With PET-MAD, we obtain for AgPt5Sc6 (Immm, no. 71) (temperature: 1200) a max(αa, αb, αc) − min(αa, αb, αc) for 300–1200 K (MD, universal ML potential) of 2.0 ppm/K.